monoclinic BrI<sub>2</sub>LaNPu in C2/m by r²SCAN+rVV10 -> electric field gradient V<sub>zz</sub> at La -8.26 ×10²¹ V/m², EFG asymmetry parameter η at the La site 0.97, absolute value of eQV_zz/h at the lanthanum nucleus 41.2 MHz, max. NQR freq. (La) 7.93 MHz, electric field gradient V<sub>zz</sub> at N 2.03 ×10²¹ V/m², EFG asymmetry parameter η at the N site 0.86